First-principles data

r2SCAN meta-GGA predicts that BaMgAu2Al2 [P-3m1] has a formation energy of -0.6 eV/atom.
r2SCAN meta-GGA gives K2LiCdF6 [Fm-3m] a plasma frequency of 1.07 eV, a rms Fermi velocity of 1.18 ×10⁵ m/s, a resistivity times mean free path of 55.6 ×10⁻¹⁶ Ω m² and a spin polarisation of current of -100 %.
r2SCAN+U gives Co2GeO4 [R-3m] (600 K) a lattice thermal conductivity of 10 W/(m K), an isotopically pure lattice thermal conductivity of 10 W/(m K), a lattice thermal conductivity in 100 nm grains of 6.8 W/(m K), a lattice thermal diffusivity of 2.8 mm²/s, an isochoric heat capacity of 3.71 MJ/(m³ K) and a heat capacity weighted anharmonic linewidth percent of frequency of 3.1.
DFT (PBEsol) gives Si5NbAl2C4 [P3m1] a volume of 11 Å³/atom.
r2SCAN+rVV10 predicts that Ca4Se3S [P2/c] has a rms displacement along one axis at 298 K (Ca) of 0.093 Å, a rms displacement along one axis at 298 K (Se) of 0.088 Å and a rms displacement along one axis at 298 K (S) of 0.090 Å.
r2SCAN+rVV10 predicts that BaSb2F12 [P-1] has an energy above hull of 0.0 meV/atom, a cohesive energy of 4.17 eV/atom, a density of 4.86 g/cm³ and a formation energy with spin-orbit coupling of -2.931 eV/atom.
HISS gives Mg6Pd2Cu [P-3m1] a density of states within about 0.2 eV of the Fermi level of 0.300 states/eV per atom.
Experimentally, unstrained AlP (F-43m) has a band gap of 2.45 eV (300 K, indirect). GW (G0W0 from PBE) predicts that AlP [P42/mnm] (+3% biaxial strain in the (100) plane, other dimensions held) has a theoretical band gap of 2.4 eV.
HSE06 with spin–orbit coupling predicts that BiSc3S6 [P21/m] has a undoped Seebeck coefficient (900 K) of 504 μV/K.
r2SCAN meta-GGA gives Cu2V2Mo7S18 [C2/m] a net magnetic moment of 0.0 μB/atom.
r2SCAN+SOC gives the (001) surface of Zr5S2 [C2/c] (9.6 Å slab) (remark: doubtful: it includes the strain energy of another functional's geometry) a surface energy of 1.7 J/m2.
r2SCAN meta-GGA gives alpha-Bi2O3 (+1.6% biaxial strain parallel to (001), zero out-of-plane strain) an energy relative to the unstrained cell of 3.192 meV/atom and a mean in-plane stress, positive in tension of 1.797 GPa.
r2SCAN meta-GGA predicts that MgZr4Co2In4 [P2/m] (remark: metallic, and in good metals electrons carry most of the heat) has a bulk over shear modulus of 1.85, a longitudinal sound speed of 4.66 km/s, a transverse sound speed of 2.61 km/s, a mean sound speed of 2.91 km/s, a Debye temperature of 317 K and a minimum lattice thermal conductivity of 0.74 W/(m K).
r2SCAN meta-GGA predicts that La2Pd3PtGe4 [P-4m2] has a permittivity at 633 nm (ε1) of -2.5 and a permittivity at 633 nm (ε2) of 12.
r2SCAN+rVV10 gives the (021) surface of Cs2BaTiSe5 [Pnma] a surface energy of 0.3 J/m2.
r2SCAN+rVV10 gives C10H18FNO3 [P21] an energy above hull of 154 meV/atom, a cohesive energy of 4.43 eV/atom and a density of 1.35 g/cm³.
r2SCAN meta-GGA predicts that amorphous La71Hf20Al9 oxide (remark: a learned potential made the glass) has a static dielectric constant of 22.404.
r2SCAN+rVV10 predicts that BaCaSiS4 [P21/m] has a mean electron effective mass of 0.78 m_e.
r2SCAN+rVV10 predicts that Ba2GaPuS5 [Cmc21] has an energy above hull of 25 meV/atom, a cohesive energy of 4.91 eV/atom, a density of 5.22 g/cm³ and a formation energy with spin-orbit coupling of -1.954 eV/atom.
r2SCAN+U predicts that CrPaGe2O8 [I-4m2] has a distance to the next valence band of its spin of 0.00 eV.
r2SCAN meta-GGA gives the (211) surface of cubic LaTiO3 [Pm-3m] (ending in half a plane of O over LaTiO) an outer atoms move out from slab middle (O) of 0.33 Å.
DFT (PBEsol) gives Sn3Ge3Se2Te4 [Cm] a formation energy of -0.2 eV/atom.
r2SCAN meta-GGA gives SrTeO4 [Pbcn] (at 600 K) a frequency below which heat is carried in 100 nm grains (50%) of 58 cm-1 and a frequency below which heat is carried in 100 nm grains (90%) of 337 cm-1.
r2SCAN with HSE06 band edges gives Al on the Si site (Al_Si) in clinoenstatite (MgSiO3) [P21/c] (Wyckoff position 4e at (0.05, 0.16, 0.82)) a unpaired electrons (charge 0) of 1 and a unpaired electrons (charge -1) of 0.00.
r2SCAN+rVV10 predicts that Pb5MnS6 [C2/m] has a distance to the next valence band of its spin of 0.00 eV.
HSE06 hybrid DFT gives LaAs2O4Br [P4/mmm] a lowest optical phonon at the zone centre (negative if imaginary) of -295.8 cm⁻¹.
r2SCAN meta-GGA predicts that La3BeTiS7 [P63] has a density of 4.30 g/cm³, an energy above competing phases of 33 meV/atom and a cohesive energy of 5.50 eV/atom.
r2SCAN+rVV10 gives Ba2MnTe3 [Pnma] an energy above hull of 0.0 meV/atom, a cohesive energy of 4.19 eV/atom, a density of 5.43 g/cm³ and a formation energy with spin-orbit coupling of -1.610 eV/atom.
DFT-LDA predicts that SrPt6B2 [P6/mmm] has a theoretical band gap of 0.0 eV.
r2SCAN+U gives Cu3Zn3Te2O12 [I213] a largest spin moment within a sphere of 0.72 μB.
r2SCAN+rVV10 gives CsVS3 [Immm] a formation energy of -1.1 eV/atom.
WC gives MnFe3 [P4/mmm] a density of states within about 0.2 eV of the Fermi level of 1.028 states/eV per atom, a mean Fermi velocity of 2.507 10⁵ m/s, a spin polarisation near the Fermi level of 42.17 % and a largest spin moment on one atom of 2.280 μB.